Q: What does r2SCAN+rVV10 give for the Zn-Al compound Zn₅Al (space group P6₃/mmc, hexagonal)?
A: The unit cell volume (Z = 2) is 172.8 Å³ and the volume per atom is 14.40 Å³.